Computed values

KLiBe2P2 in P-3m1
functional: MS0
formation energy: -0.61 eV/atom

TiIr2Ga in I4/mmm, (100) surface, 4.1 Å film
functional: HSE
work function: 4.15 eV